DFT results

Y3Rh4Sn4 in Immm
functional: DFT (r2SCAN)
absorption of a small sphere in water (400 to 700 nm): 20 μm²/μm³
absorption of a small sphere in water (700 to 1350 nm): 6.4 μm²/μm³

La3Al2Si2 in C2/m
functional: DFT (r2SCAN)
electrons per atom (filled shells, Si 3p): 2.8
band centre from the Fermi level (filled shells, Si 3p): -2.53 eV

Na2Cu2CaBi2 in R-3m
functional: DFT-PBEsol
volume: 24.3 Å³ per atom

V3Ni in Pm-3n, dilute Rh impurity
functional: DFT (r2SCAN)
remark: it replaces Ni; with a chemical potential of -0.68 eV for the replaced atom
heat of solution from its element: -1.33 eV